| crystal | symmetry | system | theory | result |
|---|---|---|---|---|
| Ru₂TaAl | P4/mmm | - | r2SCAN | first-neighbor distance r(Ru–Al) 2.66 angstrom; first-neighbor distance r(Ru–Ta) 2.66 angstrom |
| CdZrZn₂ | P4/mmm | constrained to the MgZrZn₂ lattice | vdW-DF-cx | DOS near EF (about ±0.2 eV) 0.431 states/eV per atom; Fermi-surface average of vF 6.116 10⁵ m/s |
| Sc₅Al₂As | I4/mcm | - | r2SCAN | net magnetization 0.0 Bohr magnetons per atom |
| SrCuIn₆ | P4/mmm | - | r2SCAN | L* value 84; a* 2; b* value -3; C*ab 4 |
| CaGa2S4 | Fddd | S on Ga's site, site 32h at 0.12 0.26 0.75 | r²SCAN with HSE06 band edges | free-to-bound emission linewidth at 300 K (electron capture in charge state 0) 0.40 eV |
| Li2NdGdF8 | I-4 | - | r²SCAN shifted to the HSE06 gap | n∞ 1.47; high-frequency dielectric constant 2.16; n(589 nm) 1.47; long-wavelength Δn 0.015; Δn(589 nm) 0.016; νd 120 |
| NiTi₂O₂(PO₄)₂ | P2₁/c | - | r²SCAN+U | mean Bader atomic volume of nickel 9.0 Å³; mean Bader atomic volume of titanium 7.0 Å³; mean Bader atomic volume of phosphorus 2.7 Å³; mean Bader atomic volume of oxygen 14.4 Å³ |
| Ce₂CrN₃ | Immm | - | r2SCAN | largest atom-resolved magnetic moment 2.08 μ_B; μ_0M_s 0.00 T; absolute spin polarisation at the Fermi level 0.00 %; energy of the lowest non-ferromagnetic order relative to the ferromagnetic state -222 meV per magnetic atom |